At the GGA-PBE level, CaZn2P2 (No. 164) shows a unit-cell volume of 96.80 Å³ and a number of formula units Z of 1. According to r²SCAN, La2Pd2Pb (No. 127) has a unit-cell volume (Z = 2) of 252.9 Å³. According to LDA, Pb2TeBr2 (No. 12) has a unit-cell volume of 322.0 Å³, a number of formula units Z of 2 and a volume per atom of 32.20 Å³. According to PET-OMat-S+D3(BJ) (machine-learned potential), CSe2 (No. 62) has a unit-cell volume of 343.4 Å³ and a number of atoms in the cell of 12. According to r²SCAN, Be4B (P4/nmm) has a unit-cell volume (Z = 2) of 78.50 Å³. At the MACE-MPA-0 (machine-learned potential) level, Ta3Nb3V2N8 (P3m1) shows a unit-cell volume of 167.2 Å³, a number of formula units Z of 1 and a volume per atom of 10.45 Å³. At the GGA-PBEsol level, TaZrCN (R3m) shows a unit-cell volume (hexagonal axes) of 137.4 Å³ and a number of formula units Z of 3. At the r²SCAN level, Hf4NS (No. 187) shows a unit-cell volume (Z = 2) of 207.5 Å³. At the r²SCAN+SOC level, Pd5Cu3 (No. 123) shows a unit-cell volume (8 atoms) of 109.5 Å³. According to r²SCAN+rVV10, In2SbTe5 (Cm) has a unit-cell volume of 2163 Å³ and a number of atoms in the cell of 64. According to r²SCAN, ordered Na0.25Li0.75BeSb (No. 107) has a unit-cell volume (24 atoms) of 458.1 Å³ and a volume per atom of 19.09 Å³. According to rVV10, RhAlCl6 (No. 5) has a unit-cell volume (16 atoms) of 358.4 Å³.